First-principles data

Q: What does HSE06 give for the Ga1 Ni2 Sb1 Ti2 (112) surface (I-42d, no. 122) (terminated by GaSb over 2 Ni, from the bulk band edges)?
A: The surface electron affinity is 4.3 eV.

Q: What does HSE06 give for the Al4 O15 Sc2 Sr6 (201) surface (C2, no. 5) (terminated by half a plane of SrO over SrAlO, from the bulk band edges)?
A: The surface electron affinity is 0.0 eV.

Q: What does r2SCAN give for the In1 S4 Sb1 (101) surface (Imma, no. 74) (terminated by half a plane of Sb over 3 S, from the bulk band edges)?
A: The surface electron affinity is 5.5 eV.

Task: estimate the HSE06 result for the (001) surface of Cu2CdGeSe3S (Cm) (ending in half a plane of Cu over 2 Se, from the bulk band edges).
Answer: surface electron affinity 4.2 eV

Q: What does HSE06 give for the inverse spinel NiGa2O4 (001) surface (Imma, no. 74) (terminated by half a plane of Ga2O4 over Ga, from the bulk band edges)?
A: The surface electron affinity is 5.9 eV.

Task: estimate the optPBE-vdW result for the Br1 F6 K1 (11-20) surface (R-3m, no. 166) (3.8 Å thick).
Answer: surface electron affinity 4.2 eV

Task: estimate the r2SCAN result for the (001) surface of ZrNbO4 (C2/m) (ending in O over NbO2, from the bulk band edges).
Answer: surface electron affinity 2.8 eV

Task: estimate the vdW-DF-C09 result for the O3 V1 Zn1 (001) surface (P-1, no. 2) (10.0 Å thick).
Answer: surface electron affinity 4.2 eV

Q: What does r2SCAN give for the Ba1 Cu1 O7 P2 (001) surface (P-1, no. 2) (terminated by BaO over PO2, from the bulk band edges)?
A: The surface electron affinity is 3.9 eV.

Q: What does HSE06 give for the Gd2 O7 Si2 (10-1) surface (P2_1/c, no. 14) (terminated by O over O, O and O, from the bulk band edges)?
A: The surface electron affinity is 2.0 eV.

Q: What does r2SCAN+rVV10 give for the C2H8Cl2CuN4 (100) surface (C2/c, no. 15) (terminated by H over H, C, H, H and H, from the bulk band edges)?
A: The surface electron affinity is 4.0 eV.

Task: estimate the r2SCAN+rVV10 result for the (010) surface of K2CaSn2S4 (C2/m) (6.0 Å film).
Answer: surface electron affinity 2.2 eV

Task: estimate the HSE06 result for the F3 O1 V1 (001) surface (P2_1/c, no. 14) (terminated by F over O, from the bulk band edges).
Answer: surface electron affinity 5.8 eV

Task: estimate the r2SCAN result for the wurtz-kesterite Li2CoSnS4 (011) surface (terminated by Li0.5S (out of LiS) over CoS, from the bulk band edges).
Answer: surface electron affinity 4.3 eV

Task: estimate the HSE06 result for the Mg2 Se3 Te1 Zn2 (010) surface (Cm, no. 8) (6.3 Å thick).
Answer: surface electron affinity 3.1 eV

Q: What does HSE06 give for the (100) surface of CeHf7O16 (P-1) (ending in O over O and 2 O, from the bulk band edges)?
A: The surface electron affinity is 2.8 eV.